Simulation summary

Q: What does r²SCAN give for the (10-10) face of Cs3B6H12Se4Br (No. 186) (terminated by 2 H over Se, B, a half layer of H, B2H2 and Se, from the bulk band edges)?
A: The valence band maximum below the vacuum level is 6.75 eV.